{"formula": "tetragonal YPd₈ intermetallic", "sg": "I4/mmm, tetragonal", "xc": "r2SCAN", "unit cell volume (18 atoms) [Å³]": 286.7}
{"formula": "CsAu", "sg": "Pm-3m", "xc": "rev-vdW-DF2", "unit cell volume [Å³]": 79.44, "number of formula units Z": 1, "volume per atom [Å³]": 39.72}
{"formula": "orthorhombic calcium zinc nitride (Ca₂ZnN)", "sg": "Cmcm, orthorhombic", "xc": "PBEsol", "unit cell volume [Å³]": 316.0, "number of atoms in the cell": 16}
{"formula": "hexagonal Sc₆IrSn₂ intermetallic", "sg": "P-62m, hexagonal", "xc": "r2SCAN", "unit cell volume (Z = 1) [Å³]": 203.2}